* Ca3N (R-3): DFT (r2SCAN) cell volume V (hexagonal axes, Z = 6) 661.4 Å³
* Ta2VTiSi4 (Pmm2): DFT-PBEsol cell volume V 117.8 Å³, number of atoms in the cell 8
* MnCrBr6 (C2/m): r2SCAN+U+rVV10 cell volume V (16 atoms) 448.3 Å³, volume per atom 28.02 Å³
* ordered KCl0.6Br0.4 (Immm): DFT-PBEsol cell volume V 639.2 Å³, number of atoms in the cell 20